Simulation summary

When an iron-for-magnesium substitution (FeMg) in tetragonal Mg2HgZnSe4 (I-42m) is calculated with r²SCAN+rVV10 with HSE06 band edges, the zero phonon line (electron capture at charge +1) is 1.07 eV, the relaxation energy (electron capture at charge +1) is 0.26 eV, the mean phonon energy (electron capture at charge +1) is 24 meV, the lower bound on the Huang Rhys factor (electron capture at charge +1) is 10.9, the classical barrier to nonradiative capture (electron capture at charge +1) is 0.62 eV and the emission peak if radiative (electron capture at charge +1) is 0.81 eV.
We ran r²SCAN with HSE06 band edges on an oxygen-site vacancy (VO) in monoclinic Sr2ScSbO6 (P21/c) (on the 4e position, fractional coordinates 0.31, 0.23, 0.03) (remark: further charges may be stable) and found that its zero phonon line (electron capture at charge +1) is 3.08 eV, its relaxation energy (electron capture at charge +1) is 1.30 eV, its mean phonon energy (electron capture at charge +1) is 60 meV, its lower bound on the Huang Rhys factor (electron capture at charge +1) is 21.8, its classical barrier to nonradiative capture (electron capture at charge +1) is 0.61 eV and its emission peak if radiative (electron capture at charge +1) is 1.78 eV.
When antisite zinc on the titanium sublattice (ZnTi) in rhombohedral zinc hexafluorotitanate (R-3) is calculated with r²SCAN with HSE06 band edges (remark: further charges may be stable), the zero phonon line (electron capture at charge -1) is 2.45 eV, the relaxation energy (electron capture at charge -1) is 1.12 eV, the mean phonon energy (electron capture at charge -1) is 67 meV, the lower bound on the Huang Rhys factor (electron capture at charge -1) is 16.8, the classical barrier to nonradiative capture (electron capture at charge -1) is 0.39 eV and the emission peak if radiative (electron capture at charge -1) is 1.32 eV.
When a uranium-site vacancy (VU) in monoclinic Ba2CaUO6 (C2/m) is calculated with r²SCAN with HSE06 band edges (remark: further charges may be stable), the zero phonon line (hole capture at charge -1) is 2.07 eV and the relaxation energy (hole capture at charge -1) is 1.56 eV.
We ran r²SCAN+rVV10 with HSE06 band edges on a selenium interstitial (Se(i)) in tetragonal MgZnSe2 (I-42d) and found that its zero phonon line (electron capture at charge +1) is 2.73 eV, its relaxation energy (electron capture at charge +1) is 0.34 eV, its mean phonon energy (electron capture at charge +1) is 28 meV, its lower bound on the Huang Rhys factor (electron capture at charge +1) is 12.3, its classical barrier to nonradiative capture (electron capture at charge +1) is 4.21 eV and its emission peak if radiative (electron capture at charge +1) is 2.39 eV.
We ran r²SCAN+rVV10 with HSE06 band edges on a chromium-for-zinc substitution (CrZn) in zinc blende ZnTe (remark: further charges may be stable) and found that its zero phonon line (hole capture at charge -1) is 1.24 eV, its relaxation energy (hole capture at charge -1) is 0.12 eV, its emission peak if radiative (hole capture at charge -1) is 1.13 eV and its emission width at 300 K (hole capture at charge -1) is 0.18 eV.
When a nitrogen-for-oxygen substitution (NO) in monoclinic dysprosium oxide (position 2a, x/a = 0, y/b = 0, z/c = 0) is calculated with r²SCAN with HSE06 band edges (remark: further charges may be stable), the zero phonon line (electron capture at charge 0) is 3.52 eV.
We ran r²SCAN with HSE06 band edges on an yttrium-site vacancy (VY) in monoclinic YWN3 (C2/c) (on the 4e position, fractional coordinates 0, 0.71, 0.25) (remark: further charges may be stable) and found that its zero phonon line (electron capture at charge +1) is 1.86 eV, its relaxation energy (electron capture at charge +1) is 0.51 eV, its mean phonon energy (electron capture at charge +1) is 97 meV, its classical barrier to nonradiative capture (electron capture at charge +1) is 0.89 eV, its emission peak if radiative (electron capture at charge +1) is 1.35 eV and its emission width at 300 K (electron capture at charge +1) is 0.54 eV.
We ran r²SCAN with HSE06 band edges on an erbium-for-strontium substitution (ErSr) in rhombohedral SrGa2As2O7 (R32) (remark: The perfect crystal gains by a distortion that a defect or a carrier set off in another calculation, so it is probably unstable at 0 K, and these numbers are for the undistorted form) and found that its zero phonon line (hole capture at charge 0) is 3.07 eV, its relaxation energy (hole capture at charge 0) is 2.15 eV, its mean phonon energy (hole capture at charge 0) is 36 meV, its lower bound on the Huang Rhys factor (hole capture at charge 0) is 58.9, its classical barrier to nonradiative capture (hole capture at charge 0) is 0.10 eV and its emission peak if radiative (hole capture at charge 0) is 0.92 eV.
We ran r²SCAN with HSE06 band edges on a cerium-for-magnesium substitution (CeMg) in huanzalaite (magnesium tungstate) (remark: further charges may be stable) and found that its zero phonon line (hole capture at charge +1) is 2.95 eV, its relaxation energy (hole capture at charge +1) is 0.73 eV, its mean phonon energy (hole capture at charge +1) is 84 meV, its lower bound on the Huang Rhys factor (hole capture at charge +1) is 8.7, its classical barrier to nonradiative capture (hole capture at charge +1) is 1.68 eV and its emission peak if radiative (hole capture at charge +1) is 2.21 eV.
We ran r²SCAN with HSE06 band edges on a zirconium interstitial (Zr(i)) in monoclinic Sr2Zr3O8 (C2/m) and found that its zero phonon line (hole capture at charge +3) is 3.94 eV, its relaxation energy (hole capture at charge +3) is 1.16 eV, its emission peak if radiative (hole capture at charge +3) is 2.78 eV and its emission width at 300 K (hole capture at charge +3) is 0.68 eV.
We ran r²SCAN+rVV10 with HSE06 band edges on I vacancy in CuC3NH4I (P-1) (remark: further charges may be stable) and found that its zero phonon line (hole capture at charge -1) is 1.59 eV, its relaxation energy (hole capture at charge -1) is 0.33 eV, its mean phonon energy (hole capture at charge -1) is 37 meV, its classical barrier to nonradiative capture (hole capture at charge -1) is 1.19 eV, its emission peak if radiative (hole capture at charge -1) is 1.26 eV and its emission width at 300 K (hole capture at charge -1) is 0.33 eV.